Ba2SrSeO6 (Fm-3m) (on the lattice of Ba2CaSeO6) was studied in G0W0+BSE, where its ground-state direct-exciton binding energy equals 1.105 eV and its refractive index n at 589 nm with electron-hole interaction equals 1.953.

Within HSE06+BSE, AgC₄N₃ (silver(I) tricyanomethanide) (Ima2) (at p = 6 GPa) is found to have a ground-state direct-exciton binding energy of 1.053 eV, an energy of the first bright exciton of 3.641 eV and a refractive index n at 589 nm with electron-hole interaction of 2.228.